DFT results

When VTi<sub>3</sub>Ge<sub>2</sub>C<sub>2</sub> (space group P3m1) is calculated with DFT-r2SCAN, the bare Drude plasma energy is 4.28 eV, the minimum principal-axis bare plasma energy ħω_p,min is 3.22 eV, the lowest plasmon energy is 18.48 eV, the absorptance averaged over the solar spectrum in the opaque limit is 46 %, the visible light transmittance of a 10 nm film is 25 % and the width of the hyperbolic frequency range is 0.00 eV.

We ran DFT-r2SCAN on Sr3Zn3Ga8 (space group C2/m) and found that its bare Drude plasma energy is 4.49 eV, its minimum principal-axis bare plasma energy ħω_p,min is 3.63 eV, its lowest plasmon energy is 12.59 eV, its Q<sub>LSP</sub> (−ε′/ε″) at 633 nm is 0.57, its absorptance averaged over the solar spectrum in the opaque limit is 32 % and its visible light transmittance of a 10 nm film is 21 %.

When ordered Zn<sub>0.5</sub>Hg<sub>0.5</sub>O (space group C2/c) (biaxially strained by -1.5% in the (001) plane) is calculated with WC, the calculated E<sub>g</sub> (direct) is 0.875 eV.

We ran DFT-r2SCAN on Rb<sub>2</sub>GeClBr<sub>3</sub> (space group Immm) (cell parameters taken from Cs<sub>2</sub>GeClBr<sub>3</sub>) and found that its median optical transition energy E<sub>med</sub> is 5.417 eV.

We ran DFT-HSE06 on CdCs<sub>2</sub>ClI<sub>3</sub> (space group Immm) and found that its calculated E<sub>g</sub> is 2.78 eV.

We ran DFT-r2SCAN on Co<sub>2</sub>FeMn(112) surface (space group P4/mmm) and found that its surface energy per unit area is 2.71 J/m2.

When a neutral Bi vacancy (V<sub>Bi</sub>) in Bi<sub>4</sub>Y<sub>2</sub>O<sub>8</sub>Te (space group I4/mmm) (Bi-rich growth conditions) is calculated with r2SCAN+rVV10, the ΔE<sub>f</sub> is 3.20 eV.

When Ga<sub>2</sub>ZnPt<sub>4</sub>La (space group R-3m) is calculated with PET-OMat-S (machine-learned potential), the shear modulus (VRH average) is 37.50 GPa, the Hill-averaged Young's modulus is 102.3 GPa, the stiffness matrix element C11 is 195.6 GPa, the stiffness matrix element C12 is 129.7 GPa, the stiffness matrix element C13 is 85.21 GPa and the stiffness matrix element C33 is 158.0 GPa.

We ran GW (G₀W₀@r2SCAN) on L-SbOF (space group Pnma) and found that its calculated E<sub>g</sub> is 5.22 eV.

When LiFeSn2O6 (space group R3) is calculated with DFT-r2SCAN (remark: not the ground state), the directionally averaged hole effective mass (harmonic mean) is 1.912 m_0 and the maximum local spin moment is 4.061 μ_B.

When ZnCuBa<sub>2</sub>O<sub>2</sub>Se<sub>2</sub> (space group P3m1) (at a temperature of 300 K) is calculated with DFT-r2SCAN, the κ<sub>L</sub> is 2.3 W m-1 K-1, the κ<sub>L</sub> (isotopically pure) is 2.3 W m-1 K-1, the κ<sub>ph</sub> with boundary scattering for 100 nm grains is 1.8 W m-1 K-1, the phononic thermal diffusivity is 1.4 mm²/s, the constant-volume heat capacity is 1.69 MJ/(m³ K) and the anharmonic linewidth/frequency (heat-capacity-weighted, %) is 2.9.

When Au<sub>5</sub>Mn (space group Pmmn) (NSP calculation) is calculated with DFT-PBEsol (remark: doubtful: it relaxed to a cell whose proportions differ from the given one's by over 8%), the average DOS within approximately ±0.4 eV of the Fermi level is 1.369 states/eV per atom and the total energy relative to the ferromagnetically initialized calculation is 1912 meV per Mn atom.

When Ag<sub>3</sub>As<sub>11</sub> (space group Cm) is calculated with r2SCAN+rVV10, the average Ag Bader charge is 0.15 e and the average As Bader charge is -0.04 e.

When MoY<sub>2</sub>O<sub>5</sub> (space group P4<sub>2</sub>/m) is calculated with DFT-r2SCAN, the ΔE<sub>f</sub> is -3.20 eV/atom.

When NiSi(001) deposited on TiNb<sub>3</sub>O<sub>6</sub>(11-20) is calculated with r2SCAN+rVV10 with HSE06 band edges (remark: this method failed a lab check: a barrier's change between two metals on one substrate), the Schottky barrier Φ<sub>n</sub> is 0.43 eV and the Schottky barrier Φ<sub>p</sub> is 0.92 eV.

We ran DFT-r2SCAN on RuTa<sub>4</sub>Hf (space group P4mm) and found that its current spin polarisation (positive for majority spin) is 0.00 %, its lowest Drude plasma frequency in any crystal direction is 3.38 eV, its maximum plasma frequency over all directions is 6.64 eV, its ρλ product is 8.0 10⁻¹⁶ Ω m², its ρλ along the best axis is 6.0 10⁻¹⁶ Ω m² and its worst-axis ρλ product is 23.4 10⁻¹⁶ Ω m².